At the HSE level, Na₅CuO₂Se [No. 123] shows a calculated band gap of 2.90 eV. According to HSE, sodium hexafluoroaluminate [No. 71] has a calculated band gap of 8.32 eV.